Computed values

Y3Rh5Si2 (P4/mbm, no. 127) by r²SCAN -> bulk resistivity times mean free path along the axis where the product is largest 78.1 ×10⁻¹⁶ Ω m²
HfZr2Pt (P4/mmm, no. 123) by r²SCAN -> bulk resistivity times mean free path along the axis where the product is largest 17.6 ×10⁻¹⁶ Ω m²
Mg2IrGa (P63/mmc) by r²SCAN -> bulk resistivity times mean free path along the axis where the product is largest 14.4 ×10⁻¹⁶ Ω m²
MgNi4Al3 (P4/mmm, no. 123) by r²SCAN -> bulk resistivity times mean free path along the axis where the product is largest 15.7 ×10⁻¹⁶ Ω m²
Co7Ni2 (P-31m, no. 162) by r²SCAN -> bulk resistivity times mean free path along the axis where the product is largest 7.52 ×10⁻¹⁶ Ω m², spin polarization of the current 69 %
Y2ScGa2 (P4/mbm, no. 127) by r²SCAN -> bulk resistivity times mean free path along the axis where the product is largest 47.0 ×10⁻¹⁶ Ω m²
Sc5NiZn4 (P4/mmm, no. 123) by r²SCAN -> bulk resistivity times mean free path along the axis where the product is largest 13.6 ×10⁻¹⁶ Ω m²
BaCuZn4 (C2/m, no. 12) by r²SCAN -> bulk resistivity times mean free path along the axis where the product is largest 22.9 ×10⁻¹⁶ Ω m²
Y2Pd12As7 (P-3) by r²SCAN -> bulk resistivity times mean free path along the axis where the product is largest 32.2 ×10⁻¹⁶ Ω m²
RhPtZn4Ge2 (P-6m2) by r²SCAN -> bulk resistivity times mean free path along the axis where the product is largest 83.1 ×10⁻¹⁶ Ω m²
ScSbSe (P4/nmm, no. 129) by r²SCAN -> bulk resistivity times mean free path along the axis where the product is largest 168 ×10⁻¹⁶ Ω m²
NbAgIn2 (P4/mmm, no. 123) by r²SCAN -> bulk resistivity times mean free path along the axis where the product is largest 23.1 ×10⁻¹⁶ Ω m²
VNi4Zn (C2/m, no. 12) by r²SCAN -> bulk resistivity times mean free path along the axis where the product is largest 14.8 ×10⁻¹⁶ Ω m²
SrLaPd (Cmcm, no. 63) by r2SCAN+rVV10 -> bulk resistivity times mean free path along the axis where the product is largest 31.1 ×10⁻¹⁶ Ω m²
Mg3Rh2 (P4/mbm, no. 127) by r²SCAN -> bulk resistivity times mean free path along the axis where the product is largest 66.1 ×10⁻¹⁶ Ω m²
SrAgAu2Al (I-4m2, no. 119) by r²SCAN -> bulk resistivity times mean free path along the axis where the product is largest 21.7 ×10⁻¹⁶ Ω m²